- Rb2VSe3 (No. 69): HSE06 calculated electronic band gap 2.2 eV